Calculated properties

Formula  Space group  Theory  Result
Ge1 S2  P-3c1  vdW-DF-cx  interlayer sliding barrier 0.30 meV/Å^2; energy barrier for interlayer sliding at the more resistant gap if two exist 0.30 meV/Å^2
HfTa2Te6  C2/m  r2SCAN+D4  interlayer sliding barrier 2.56 meV/Å^2; energy barrier for interlayer sliding at the more resistant gap if two exist 2.56 meV/Å^2
Cl6 Co1 Cr1  R3  r2SCAN+U+rVV10  interlayer sliding barrier 0.90 meV/Å^2
SnH6C2P2O6  R-3  r2SCAN+rVV10  interlayer sliding barrier 1.11 meV/Å^2; energy barrier for interlayer sliding at the more resistant gap if two exist 1.11 meV/Å^2